Computed values

C$_{21}$H$_{14}$ClFO$_{2}$ in P-1, no. 2 by r2SCAN+rVV10 => E$_{hull}$ 249 meV/atom, cohesive energy E$_{c}$ 5.31 eV/atom, density 1.47 g/cm^3